{"compound": "monoclinic Rb3K2AgBr6 (rubidium potassium silver bromide)", "space_group": "C2/m", "method": "r2SCAN+rVV10", "4p-projected electron count per Rb site in the occupied bands": 6.0, "occupied Rb 4p band center relative to the valence band maximum [eV]": -9.64, "3p-projected electron count per K site in the occupied bands": 6.0, "occupied K 3p band center relative to the valence band maximum [eV]": -12.15, "4d-projected electron count per Ag site in the occupied bands": 10, "occupied Ag 4d band center relative to the valence band maximum [eV]": -1.46}
{"compound": "tetragonal Ti-Rh-Au compound TiRh2Au", "space_group": "P4/mmm", "method": "r²SCAN", "3d-projected electron count per Ti site in the occupied bands": 2.7, "titanium 3d band centre (filled states only, Fermi level at zero) [eV]": -2.51, "4d-projected electron count per Rh site in the occupied bands": 8.3, "rhodium 4d band centre (filled states only, Fermi level at zero) [eV]": -2.54, "5d-projected electron count per Au site in the occupied bands": 9.5, "gold 5d band centre (filled states only, Fermi level at zero) [eV]": -5.38}
{"compound": "BaSr3Ca8", "space_group": "Cm", "method": "r²SCAN", "5p-projected electron count per Ba site in the occupied bands": 6.0, "barium 5p band centre (filled states only, Fermi level at zero) [eV]": -14.46}
{"compound": "monoclinic Ca-Rh-Ga compound Ca3RhGa3", "space_group": "C2/m", "method": "r²SCAN", "4d-projected electron count per Rh site in the occupied bands": 8.6, "rhodium 4d band centre (filled states only, Fermi level at zero) [eV]": -2.31, "4s-projected electron count per Ga site in the occupied bands": 1.4, "gallium 4s band centre (filled states only, Fermi level at zero) [eV]": -6.18, "4p-projected electron count per Ga site in the occupied bands": 2.7, "gallium 4p band centre (filled states only, Fermi level at zero) [eV]": -1.88}
{"compound": "orthorhombic Sm-Ga compound SmGa", "space_group": "Cmcm", "method": "r²SCAN", "5d-projected electron count per Sm site in the occupied bands": 2.0, "samarium 5d band centre (filled states only, Fermi level at zero) [eV]": -1.39, "4s-projected electron count per Ga site in the occupied bands": 1.1, "gallium 4s band centre (filled states only, Fermi level at zero) [eV]": -5.97, "4p-projected electron count per Ga site in the occupied bands": 2.3, "gallium 4p band centre (filled states only, Fermi level at zero) [eV]": -1.58}
{"compound": "tetragonal Zr-Ta-Fe-Ru compound ZrTaFeRu", "space_group": "P4mm", "method": "r²SCAN", "4d-projected electron count per Zr site in the occupied bands": 3.1, "zirconium 4d band centre (filled states only, Fermi level at zero) [eV]": -2.52, "5d-projected electron count per Ta site in the occupied bands": 3.9, "tantalum 5d band centre (filled states only, Fermi level at zero) [eV]": -3.03, "3d-projected electron count per Fe site in the occupied bands": 6.8, "iron 3d band centre (filled states only, Fermi level at zero) [eV]": -2.00}
{"compound": "monoclinic C4H7KO6", "space_group": "Cc", "method": "r2SCAN+rVV10", "3p-projected electron count per K site in the occupied bands": 6.0, "occupied K 3p band center relative to the valence band maximum [eV]": -10.80, "1s-projected electron count per H site in the occupied bands": 0.5, "occupied H 1s band center relative to the valence band maximum [eV]": -5.79, "2p-projected electron count per C site in the occupied bands": 2.3, "occupied C 2p band center relative to the valence band maximum [eV]": -5.15}
{"compound": "tetragonal Ti-Rh-Zn compound Ti5Rh4Zn", "space_group": "P4/mmm", "method": "r²SCAN", "3d-projected electron count per Ti site in the occupied bands": 2.8, "titanium 3d band centre (filled states only, Fermi level at zero) [eV]": -2.53, "4d-projected electron count per Rh site in the occupied bands": 8.3, "rhodium 4d band centre (filled states only, Fermi level at zero) [eV]": -3.59, "3d-projected electron count per Zn site in the occupied bands": 9.9, "zinc 3d band centre (filled states only, Fermi level at zero) [eV]": -7.56}
{"compound": "monoclinic Bi2NiInO6 (bismuth nickel indium oxide)", "space_group": "Pc", "method": "r2SCAN+U", "5s-projected electron count per In site in the occupied bands": 0.5, "occupied In 5s band center relative to the valence band maximum [eV]": -5.73, "5p-projected electron count per In site in the occupied bands": 0.7, "occupied In 5p band center relative to the valence band maximum [eV]": -4.14, "2p-projected electron count per O site in the occupied bands": 5.0, "occupied O 2p band center relative to the valence band maximum [eV]": -2.94}
{"compound": "monoclinic Pd-Cu-In compound Pd4Cu3In2", "space_group": "C2/m", "method": "r²SCAN", "4d-projected electron count per Pd site in the occupied bands": 9.4, "palladium 4d band centre (filled states only, Fermi level at zero) [eV]": -2.98, "3d-projected electron count per Cu site in the occupied bands": 9.8, "copper 3d band centre (filled states only, Fermi level at zero) [eV]": -2.56, "5s-projected electron count per In site in the occupied bands": 1.2, "indium 5s band centre (filled states only, Fermi level at zero) [eV]": -6.37}
{"compound": "La3PtAg", "space_group": "P-1", "method": "r²SCAN", "5d-projected electron count per La site in the occupied bands": 2.2, "lanthanum 5d band centre (filled states only, Fermi level at zero) [eV]": -1.71, "4f-projected electron count per La site in the occupied bands": 0.1, "lanthanum 4f band centre (filled states only, Fermi level at zero) [eV]": -1.89, "5d-projected electron count per Pt site in the occupied bands": 8.8, "platinum 5d band centre (filled states only, Fermi level at zero) [eV]": -3.76}
{"compound": "monoclinic AgUBr5 (silver uranium bromide)", "space_group": "C2/c", "method": "r2SCAN+rVV10", "4d-projected electron count per Ag site in the occupied bands": 9.9, "occupied Ag 4d band center relative to the valence band maximum [eV]": -3.04, "6d-projected electron count per U site in the occupied bands": 2.2, "5f-projected electron count per U site in the occupied bands": 2.9, "occupied U 5f band center relative to the valence band maximum [eV]": -0.73, "4p-projected electron count per Br site in the occupied bands": 5.2}
{"compound": "NaCl-type yttrium antimonide", "method": "r2SCAN+rVV10", "4d-projected electron count per Y site in the occupied bands": 2.0, "5s-projected electron count per Sb site in the occupied bands": 1.5, "antimony 5s band centre (filled states only, Fermi level at zero) [eV]": -9.11, "5p-projected electron count per Sb site in the occupied bands": 3.9, "antimony 5p band centre (filled states only, Fermi level at zero) [eV]": -2.26}
{"compound": "tetragonal La-Zn-Sn compound La5Zn4Sn", "space_group": "P4/mmm", "method": "r²SCAN", "5s-projected electron count per Sn site in the occupied bands": 1.4, "tin 5s band centre (filled states only, Fermi level at zero) [eV]": -7.19, "5p-projected electron count per Sn site in the occupied bands": 2.7, "tin 5p band centre (filled states only, Fermi level at zero) [eV]": -1.95}
{"compound": "Ba6Bi2NS", "space_group": "Fm-3m", "method": "r2SCAN+rVV10", "2p-projected electron count per N site in the occupied bands": 4.8, "nitrogen 2p band centre (filled states only, Fermi level at zero) [eV]": -2.33, "3p-projected electron count per S site in the occupied bands": 5.3, "sulfur 3p band centre (filled states only, Fermi level at zero) [eV]": -4.30}
{"compound": "tetragonal LiPaN2 (lithium protactinium nitride)", "space_group": "I41/amd", "method": "r²SCAN", "6d-projected electron count per Pa site in the occupied bands": 2.1, "occupied Pa 6d band center relative to the valence band maximum [eV]": -3.14, "5f-projected electron count per Pa site in the occupied bands": 1.6, "occupied Pa 5f band center relative to the valence band maximum [eV]": -1.78, "2p-projected electron count per N site in the occupied bands": 3.9, "occupied N 2p band center relative to the valence band maximum [eV]": -2.28}
{"compound": "hexagonal Zr-Rh-Pt-Zn compound Zr3Rh2PtZn3", "space_group": "P-62m", "method": "r²SCAN", "3d-projected electron count per Zn site in the occupied bands": 9.9, "zinc 3d band centre (filled states only, Fermi level at zero) [eV]": -7.28}
{"compound": "rhombohedral GdYO2 (gadolinium yttrium oxide)", "space_group": "R-3m", "method": "r²SCAN", "5d-projected electron count per Gd site in the occupied bands": 1.8, "gadolinium 5d band centre (filled states only, Fermi level at zero) [eV]": -2.28, "4f-projected electron count per Gd site in the occupied bands": 7.0, "gadolinium 4f band centre (filled states only, Fermi level at zero) [eV]": -5.41, "4d-projected electron count per Y site in the occupied bands": 1.2, "yttrium 4d band centre (filled states only, Fermi level at zero) [eV]": -5.45}
{"compound": "monoclinic NH4H2PO3", "space_group": "P21/c", "method": "r2SCAN+rVV10", "2p-projected electron count per N site in the occupied bands": 4.2, "occupied N 2p band center relative to the valence band maximum [eV]": -6.36, "1s-projected electron count per H site in the occupied bands": 0.5, "occupied H 1s band center relative to the valence band maximum [eV]": -5.73, "3p-projected electron count per P site in the occupied bands": 1.5, "occupied P 3p band center relative to the valence band maximum [eV]": -4.83}
{"compound": "orthorhombic Sc-Zr-Bi compound Sc3ZrBi4", "space_group": "Cmmm", "method": "r2SCAN+rVV10", "3d-projected electron count per Sc site in the occupied bands": 1.8, "scandium 3d band centre (filled states only, Fermi level at zero) [eV]": -2.42, "4d-projected electron count per Zr site in the occupied bands": 3.0, "zirconium 4d band centre (filled states only, Fermi level at zero) [eV]": -2.64, "6s-projected electron count per Bi site in the occupied bands": 1.7, "bismuth 6s band centre (filled states only, Fermi level at zero) [eV]": -11.47}
{"compound": "tetragonal Fe-Rh-Zn-Al compound Fe2Rh4ZnAl", "space_group": "P4/mmm", "method": "r²SCAN", "3d-projected electron count per Fe site in the occupied bands": 6.4, "iron 3d band centre (filled states only, Fermi level at zero) [eV]": -3.92, "4d-projected electron count per Rh site in the occupied bands": 8.5, "rhodium 4d band centre (filled states only, Fermi level at zero) [eV]": -2.89, "3d-projected electron count per Zn site in the occupied bands": 10, "zinc 3d band centre (filled states only, Fermi level at zero) [eV]": -7.12}
{"compound": "hcp dysprosium", "method": "r²SCAN", "5d-projected electron count per Dy site in the occupied bands": 2.1, "dysprosium 5d band centre (filled states only, Fermi level at zero) [eV]": -1.03}
{"compound": "monoclinic CoW2Cl10 (cobalt tungsten chloride)", "space_group": "Cc", "method": "r2SCAN+U+rVV10", "3d-projected electron count per Co site in the occupied bands": 7.2, "occupied Co 3d band center relative to the valence band maximum [eV]": -3.59, "5d-projected electron count per W site in the occupied bands": 4.3, "3p-projected electron count per Cl site in the occupied bands": 5.4, "occupied Cl 3p band center relative to the valence band maximum [eV]": -3.21}
{"compound": "cubic sodium chlorate", "space_group": "P213", "method": "r²SCAN", "3p-projected electron count per Cl site in the occupied bands": 2.4, "occupied Cl 3p band center relative to the valence band maximum [eV]": -6.70, "2p-projected electron count per O site in the occupied bands": 4.8, "occupied O 2p band center relative to the valence band maximum [eV]": -2.73}